Calculated properties

r²SCAN run on tetragonal Sc2Ir5GaSi2 in P4/mbm, 193Ir Mössbauer resonance finished: average Mössbauer isomer shift (IS) referenced to iridium metal = -0.09 mm/s